Calculated properties

Within r²SCAN+U, BiMg2MnO6 [P1] (remark: without scattering by spins) is found to have a κph,a (300 K, r2SCAN+U BTE) of 7.99 W/mK, a lattice thermal conductivity along the b axis at 300 K (BTE, r2SCAN+U) of 7.88 W/mK, a κph ∥ c (300 K, BTE, r2SCAN with Hubbard U) of 8.60 W/mK, a maximum directional κL at 300 K from the r2SCAN+U phonon Boltzmann transport equation of 8.63 W/mK and a directionally averaged isotopically pure lattice thermal conductivity κ_lat at 300 K from the Boltzmann transport equation with r²SCAN+U of 7.77 W/mK.